Calculated properties

Task: estimate the SevenNet-0 (machine-learned potential) result for YInCO (space group R-3m).
Answer: cell volume (hexagonal axes) 384.4 Å³, number of atoms in the cell 24 and volume per atom 16.02 Å³

Task: estimate the r²SCAN+U result for MnTi2S6 (space group P-3m1).
Answer: cell volume (9 atoms) 183.5 Å³